Formula	Space group	Method	Result
MnFe3Co2Ni4	Pmm2	DFT-r2SCAN	cell volume V (Z = 1) 113.6 Å³
vanadium diselenide	P6_3/mmc	r2SCAN+rVV10	cell volume V (12 atoms) 246.2 Å³
AuSbO2	P3m1	DFT-PBEsol	cell volume V 65.06 Å³; number of formula units Z 1
Gd2Ge2O7	P-1	DFT-r2SCAN	cell volume V 579.0 Å³; number of formula units Z 4
WZrN	P3m1	SCAN	cell volume V (3 atoms) 41.55 Å³; volume per atom 13.85 Å³
SiGe	P-3m1	DFT-r2SCAN	cell volume V 171.5 Å³; number of formula units Z 4
PtCoNiSi6	Imm2	DFT-PBEsol	cell volume V 246.9 Å³; number of formula units Z 2
IrRu2O6	P-3m1	MACE-MPA-0 (machine-learned potential)	cell volume V (Z = 1) 88.23 Å³; volume per atom 9.803 Å³
Cu2V	Immm	HISS	cell volume V 72.10 Å³; number of atoms in the cell 6; volume per atom 12.02 Å³
CuPtTa	P-6m2	r2SCAN+rVV10	cell volume V 43.88 Å³; number of atoms in the cell 3; volume per atom 14.63 Å³
Ga4NP2As	P3m1	DFT-r2SCAN	cell volume V 297.1 Å³; number of atoms in the cell 16; volume per atom 18.57 Å³
K2WO6Te	P2_1/m	DFT-HSE06	cell volume V 368.8 Å³; number of formula units Z 2
tetragonal AuCsI3 perovskite	-	DFT-PBE	cell volume V (Z = 4) 895.8 Å³
BeAg2I4	I-42m	GFN1-xTB (tight binding)	cell volume V 494.3 Å³; number of formula units Z 2
Hg2Au2Ca3Sb4	P-3m1	SG4	cell volume V 285.9 Å³; number of formula units Z 1; volume per atom 25.99 Å³
CsNaGeCl6	F-43m	DFT-PBEsol	cell volume V (Z = 4) 1055 Å³